Simulation summary

## titanium oxide Ti5O9 (#2)
r²SCANh results
unit-cell volume: 294.6 Å³
number of atoms in the cell: 28

## SrCu2P2O6 (I4/mcm)
MACE-MPA-0 (machine-learned potential) results
unit-cell volume (Z = 4): 630.4 Å³
volume per atom: 14.33 Å³

## Te2O5 (#4)
r²SCAN0 results
unit-cell volume (Z = 2): 195.3 Å³

## strontium lead oxide Sr2PbO4 (#64)
PBEsol+D3(BJ) results
unit-cell volume: 443.5 Å³
number of atoms in the cell: 28
volume per atom: 15.84 Å³

## hcp Ag
r²SCAN-L results
unit-cell volume (2 atoms): 35.50 Å³

## 1T-NbSe2
rev-vdW-DF2 results
unit-cell volume: 64.83 Å³
number of atoms in the cell: 3
volume per atom: 21.61 Å³

## intermetallic Mg2HfIn4 (#65)
r²SCAN results
unit-cell volume: 336.0 Å³
number of atoms in the cell: 14
volume per atom: 24.00 Å³

## ordered In0.8Al0.2P0.6Sb0.4 (#119)
MACE-MPA-0 (machine-learned potential) results
unit-cell volume (20 atoms): 579.2 Å³
volume per atom: 28.96 Å³

## bismuth oxide Bi7O12 (#148)
r²SCAN results
unit-cell volume (hexagonal axes): 893.2 Å³
number of atoms in the cell: 57
volume per atom: 15.67 Å³

## strontium bismuth tin sulfide Sr2BiSnS5 (#36)
r²SCAN+rVV10 results
unit-cell volume: 918.0 Å³
number of formula units Z: 4
volume per atom: 25.50 Å³

## Cd2PbGeP4 (#82)
MS2 results
unit-cell volume (16 atoms): 396.6 Å³

## intermetallic NiPt2 (#12)
r²SCAN results
unit-cell volume: 168.1 Å³
number of formula units Z: 4

## TbTeBr (#59)
r²SCAN results
unit-cell volume (Z = 2): 218.8 Å³

## SrAl2Ge2O8 (#147)
MACE-MPA-0 (machine-learned potential) results
unit-cell volume: 196.7 Å³
number of atoms in the cell: 13

## Li5TiNAs2 (P4/mmm)
GGA-PBEsol results
unit-cell volume (9 atoms): 120.5 Å³
volume per atom: 13.39 Å³

## ferrotapiolite (FeTa2O6)
PET-OMat-S (machine-learned potential) results
unit-cell volume: 216.0 Å³
number of formula units Z: 2

## C14 ScFe2 (P63/mmc)
GGA-PBEsol results
unit-cell volume (12 atoms): 161.0 Å³
volume per atom: 13.42 Å³

## Cd4As7P (#1)
r²SCAN results
unit-cell volume: 324.0 Å³
number of formula units Z: 1

## Li9NTe3 (#221)
LAK results
unit-cell volume (13 atoms): 232.1 Å³

## tungsten boride W5B21 (#176)
HSE06+D3 results
unit-cell volume (Z = 2): 428.0 Å³

## Sn2HfSiO8 (C2/m)
PET-MAD-S 1.6 (machine-learned potential) results
unit-cell volume: 263.9 Å³
number of formula units Z: 2

## Pt2S3Te (#156)
rev-vdW-DF2 results
unit-cell volume: 121.0 Å³
number of formula units Z: 1

## Lu2CN2O2 (#164)
MACE-MPA-0 (machine-learned potential) results
unit-cell volume: 92.38 Å³
number of formula units Z: 1

## iridium tantalum oxide IrTaO4 (#13)
r²SCAN results
unit-cell volume: 133.8 Å³
number of atoms in the cell: 12
volume per atom: 11.15 Å³